Crystal, Space group, Theory, Imaginary dielectric function ε2 (interband only) at 3 eV, Imaginary dielectric function ε2 (interband only) at 5 eV
CaNiP2 (calcium nickel phosphide), "I-4m2, no. 119", r2SCAN, 7.6, 7.2